At the DFT-r2SCAN level, cubic LaPd3Se4 in Pm-3n shows a unit-cell volume (16 atoms) of 354.7 Å³.
At the DFT-HSE06 level, rhombohedral ordered GaP0.75As0.25 in R-3m shows a cell volume (hexagonal axes, 24 atoms) of 415.4 Å³.
According to r2SCANh, tetragonal Sr4YBiSe4 in I4/m has a unit-cell volume (Z = 2) of 621.8 Å³.
At the DFT-PBE level, tetragonal Cs2BrCl in P4/mmm shows a unit cell volume of 159.0 Å³ and a number of formula units Z of 1.